First-principles data

ZrSnS3 (Pnma) | HSE06+D3 | formation energy: -1.27 eV per atom
Rh2NbAl (Fm-3m) | PBE | formation energy: -0.64 eV per atom
LiMg4NdPt3 (Amm2) | PBEsol | formation energy: -0.67 eV per atom
Ta2VN3 (P-6m2) | PBEsol | formation energy: -1.30 eV per atom
CsGaO2 (I-42d) | r2SCAN | formation energy: -1.98 eV per atom
O4SnTi (Pc) | r²SCAN+rVV10 | formation energy: -2.64 eV per atom
elpasolite Cs2F6GaK | r2SCAN | formation energy: -3.09 eV per atom
CaYNi4 (F-43m) | r2SCAN | formation energy: -0.24 eV per atom